r2SCAN run on Ba₂Ir₃Pt in C2/m finished: volume of the unit cell (24 atoms) = 493.6 Å³